Simulation summary

At the r2SCAN shifted to the HSE06 gap level, monoclinic K2GeO2S in C2/m shows a long-wavelength refractive index of 1.73, a high-frequency dielectric constant of 2.98, a RI at 589 nm of 1.76, a Δn (long-wavelength limit) of 0.169, a Δn at 589 nm of 0.188 and an Abbe's number of 31.

At the r2SCAN shifted to the HSE06 gap level, orthorhombic SrGe2 shows a long-wavelength refractive index of 3.86, a high-frequency dielectric constant of 14.9, a RI at 589 nm of 4.76, a Δn (long-wavelength limit) of 0.099, a Δn at 589 nm of 0.471 and a photon energy hν at the 1 per micron onset of direct absorption of 1.13 eV.

At the r2SCAN shifted to the HSE06 gap level, cubic K2MgPuO6 in Fm-3m shows a long-wavelength refractive index of 2.17, a high-frequency dielectric constant of 4.73, a RI at 589 nm of 2.36, a photon energy hν at the 1 per micron onset of direct absorption of 2.21 eV, a computed absorption threshold measured from the band-gap energy of 0.00 eV and a photon energy hν at the 10 per micron onset of direct absorption of 3.24 eV.

As measured, Rb2Mn(SO4)2·6H2O (P21/c) has a refractive index of 1.4821 (single crystal, at 486.1 nm, least principal value, 298 K, prism method) and a size of the birefringence of 0.014 (monoclinic Tutton's salt, single crystal, at 589 nm). According to r2SCAN+U shifted to the HSE06 gap, Tutton salt Rb2Mn(SO4)2·6H2O has a long-wavelength refractive index of 1.50, a high-frequency dielectric constant of 2.25, a RI at 589 nm of 1.51, a Δn (long-wavelength limit) of 0.011, a Δn at 589 nm of 0.011 and an Abbe's number of 81.

According to r2SCAN shifted to the HSE06 gap, tetragonal Sr4NpN5 in I4 has a long-wavelength refractive index of 2.41, a high-frequency dielectric constant of 5.81, a RI at 589 nm of 2.59, a Δn (long-wavelength limit) of 0.143, a Δn at 589 nm of 0.129 and a photon energy hν at the 1 per micron onset of direct absorption of 2.62 eV.

According to r2SCAN+U+rVV10 shifted to the HSE06 gap, MnInCl3 in C2/m has a long-wavelength refractive index of 1.97, a high-frequency dielectric constant of 3.89, a RI at 589 nm of 2.06, a Δn (long-wavelength limit) of 0.083, a Δn at 589 nm of 0.138 and an Abbe's number of 14.

At the r2SCAN+rVV10 shifted to the HSE06 gap level, monoclinic K3Pb2PaS6 in C2/m shows a long-wavelength refractive index of 2.36, a high-frequency dielectric constant of 5.57, a RI at 589 nm of 2.50, a Δn (long-wavelength limit) of 0.221, a Δn at 589 nm of 0.288 and an Abbe's number of 12.

According to r2SCAN+U shifted to the HSE06 gap, orthorhombic CoPO4 in Pca21 has a long-wavelength refractive index of 1.76, a high-frequency dielectric constant of 3.11, a RI at 589 nm of 1.87, a Δn (long-wavelength limit) of 0.026, a Δn at 589 nm of 0.037 and an Abbe's number of 7.6.

According to r2SCAN+rVV10 shifted to the HSE06 gap, monoclinic RbSmGeS4 in P21/m has a long-wavelength refractive index of 2.20, a high-frequency dielectric constant of 4.85, a RI at 589 nm of 2.29, a Δn (long-wavelength limit) of 0.093, a Δn at 589 nm of 0.114 and an Abbe's number of 18.

According to r2SCAN+rVV10 shifted to the HSE06 gap, triclinic C11H7O3Re in P-1 has a long-wavelength refractive index of 1.92, a high-frequency dielectric constant of 3.70, a RI at 589 nm of 1.98, a Δn (long-wavelength limit) of 0.122, a Δn at 589 nm of 0.142 and an Abbe's number of 22.

According to r2SCAN+rVV10 shifted to the HSE06 gap, monoclinic Na2PbHfTe4 in P2/m has a long-wavelength refractive index of 3.18, a high-frequency dielectric constant of 10.1, a RI at 589 nm of 4.37, a Δn (long-wavelength limit) of 0.544, a Δn at 589 nm of 2.329 and a photon energy hν at the 1 per micron onset of direct absorption of 1.20 eV.

At the r2SCAN+rVV10 shifted to the HSE06 gap level, BaAlPbH in P3m1 shows a long-wavelength refractive index of 3.85, a high-frequency dielectric constant of 14.8, a RI at 589 nm of 4.99, a Δn (long-wavelength limit) of 0.799, a Δn at 589 nm of 1.136 and a photon energy hν at the 1 per micron onset of direct absorption of 0.88 eV.